Simulation summary

B3 In2 Sb5 (space group R3m); DFT (PBEsol); unit cell volume (hexagonal axes): 696.6 Å³; number of formula units Z: 3
Cr1 H4 Rb1 (space group C2/m); r2SCAN+rVV10; volume of the unit cell (36 atoms): 537.5 Å³
As3 La6 P1 (space group Cm); BEEF-vdW; cell volume: 668.2 Å³; number of formula units Z: 2
As1 Nb1 P1 Ta1 (space group Cm); r2SCAN meta-GGA; unit cell volume: 266.4 Å³; number of formula units Z: 4
Cu4 Sc1 Y1 Zr6 (space group I4mm); DFT (PBEsol); cell volume: 460.8 Å³; number of atoms in the cell: 24
Br6 Hg2 Na1 Rb1 (space group R3̄); HSE06 hybrid DFT; cell volume (hexagonal axes, 30 atoms): 1139 Å³
half-Heusler TiNiSi; MACE-MPA-0+D3(BJ) (machine-learned potential); volume of the unit cell (Z = 4): 166.8 Å³
Cu2ScAlSe4 (space group I-42m); r2SCAN meta-GGA; cell volume: 365.9 Å³; number of atoms in the cell: 16
PrZr2F11 (space group Ibam); r2SCAN meta-GGA; cell volume: 866.3 Å³; number of formula units Z: 4
Ba1 Ca1 Ge1 S4 (space group P2₁/m); DFT (PBEsol); conventional cell volume: 346.6 Å³; number of atoms in the cell: 14
MnSn2 (space group I4/mcm); MACE-MPA-0 (machine-learned potential); unit cell volume: 242.7 Å³; number of atoms in the cell: 12
Sc₂Si₂O₇ (scandium disilicate) (space group P2₁/m); DFT (PBEsol); cell volume: 244.8 Å³; number of atoms in the cell: 22
Ba3 O8 P1 V1 (space group R3m); r2SCAN+U; unit cell volume (hexagonal axes): 597.9 Å³; number of formula units Z: 3; volume per atom: 15.33 Å³
WS2 (space group P63/mmc); r2SCAN+D3(BJ); volume of the conventional unit cell (Z = 2): 107.8 Å³
Ca1 K1 Nb1 O6 Sn1 (space group F4̄3m); DFT (PBEsol); unit cell volume (40 atoms): 514.4 Å³
B4 Co3 Ni1 (space group Pmm2); r2SCAN meta-GGA; unit cell volume: 61.52 Å³; number of formula units Z: 1; volume per atom: 7.690 Å³
Ni2CrAl3O8 (space group R-3m); PET-OMat-S (machine-learned potential); cell volume V (hexagonal axes, 42 atoms): 420.2 Å³; volume per atom: 10.01 Å³
Bi1 P1 Se4 (space group Cmcm); r2SCAN meta-GGA; conventional cell volume (24 atoms): 747.6 Å³
N2 O1 Zr2 (space group I4/mmm); r2SCAN meta-GGA; unit cell volume: 178.3 Å³; number of atoms in the cell: 10
Au2 Pd4 Pt3 (space group C2/m); r2SCAN meta-GGA; cell volume V (Z = 2): 281.9 Å³; volume per atom: 15.66 Å³
Mg1 N4 Nb2 Sc1 (space group P2/m); r2SCAN meta-GGA; unit cell volume (8 atoms): 85.20 Å³; volume per atom: 10.65 Å³
Bi2 Ca1 F1 O2 (space group P3̄m1); r2SCAN+rVV10; cell volume V: 234.6 Å³; number of formula units Z: 2
Cd1 Mn2 Sb1 (space group P6̄m2); DFT (PBE); conventional cell volume (Z = 1): 84.15 Å³
TmVP4 (space group Pbam); DFT (PBE); unit-cell volume: 427.7 Å³; number of formula units Z: 4